DFT results

DFT-r2SCAN run on trigonal Rb3Ag2CeF9 (P-3m1, No. 164) finished: conventional cell volume = 294.0 Å³, number of atoms in the cell = 15